Sn₂CdMgAs₄ in I4̄ by r²SCAN+rVV10 => total spin moment per formula unit 0.00 μB
CuCo₅P in P4/mmm by HSE (remark: another spin order may be lower) => total spin moment per formula unit 8.58 μB
Co₂NiAgF₈ in Cmmm by r²SCAN+U => total spin moment per formula unit 0.00 μB
FeCsSb in P4/nmm by r²SCAN+rVV10 => total spin moment per formula unit 0.00 μB
In₃YO₆ in P2/c by r²SCAN => total spin moment per formula unit 0.00 μB
CoCdO₂ in R3m by GGA-PBEsol (remark: not the ground state) => total spin moment per formula unit 3.07 μB
OsTiP in P6̄2m by r²SCAN => total spin moment per formula unit 0.00 μB
RhInSb in Cmce by r²SCAN+rVV10 => total spin moment per formula unit 0.00 μB
Rh₆MnTa in P4/mmm by mBEEF (remark: other calculations of this phase find no net moment) => total spin moment per formula unit 3.69 μB
Cr₃NiLi₃S₈ in R3̄m by r²SCAN => total spin moment per formula unit 0.00 μB
Fe8CuNi3 in P-3m1 by GGA-PBE (remark: another spin order may be lower) => total spin moment per formula unit 21.73 μB
CeSeBr in P4/nmm by PBEsol+U (remark: another spin order may be lower) => total spin moment per formula unit 1.00 μB